DFT results

NH4AgCl3 in P-4m2; DFT (r2SCAN); states at the Fermi level: 0.13 per eV per atom
RbNaIrBr6 in P312; r2SCAN+rVV10; magnetic moment: 0.00 μB per atom
InGa3Al2As6 in P3m1; PET-OMat-S (machine-learned potential); formation energy: -0.34 eV per atom
CsOsP in P4/nmm; r2SCAN+rVV10; magnetisation: 0.020 T; spin polarisation at Fermi level: 5 %
CeBrCl2 in P21/m; r2SCAN+U; energy above hull: 0.0 meV/atom; density: 4.33 g/cm³
MgGa2SnAs4 in I-42m; HSE06 with spin–orbit coupling; undoped Seebeck coefficient (a, 600 K): -666 μV/K; undoped Seebeck coefficient (a, 900 K): -431 μV/K; undoped Seebeck coefficient (c, 600 K): -668 μV/K; undoped Seebeck coefficient (c, 900 K): -424 μV/K
cesium monosilicide in I41/acd, (112) surface; DFT (r2SCAN); surface energy: 0.19 J/m²
K4Ac3PuTe8 in R-3m; r2SCAN+rVV10; energy above hull: 6 meV/atom; cohesive energy: 4.11 eV/atom; density: 5.49 g/cm³; formation energy with spin-orbit coupling: -1.666 eV/atom
NbS4 in C2/c, arsenic-on-sulfur substitution (As_S), Wyckoff position 8f (0.25, 0.44, 0.56); hybrid DFT (HSE06); transition level above valence band (0/-1): 0.77 eV; transition level below conduction band (0/-1): 0.84 eV
TlCu6O8Br in Fm-3m; DFT (r2SCAN); net spin moment (with spin-orbit coupling): 1.98 μB per formula unit
Ir (111)/LaOBr (001); r2SCAN+rVV10 (remark: this method failed a lab check: a work of adhesion's change between two substrates); work of separation: 0.420 J/m²; work of adhesion (at most twice the metal's surface energy): 0.419 J/m²; contact angle: 149 degrees
CaLaCrMoO6 in Pc; r2SCAN+U; magnetic moment: 0.10 μB per atom